crystal  symmetry  functional  interband ε2 (3 eV)  interband ε2 (5 eV)
WIr intermetallic  P4/mmm  r2SCAN  24  16